Crystal  Symmetry  Functional  Volume per atom [Å3/atom]
gallium bismuthide  P-1, no. 2  r2SCAN+rVV10  28
Co2NiPt2  R3m, no. 160  HSE  14